Computed values

Cd4GeSe6 in Cc by r2SCAN+rVV10 => gap slope with pressure 4.5 meV/GPa, calculated gap slope with log volume -0.17 eV, calculated least direct gap slope with log volume -0.17 eV, hydrostatic bulk modulus 37.8 GPa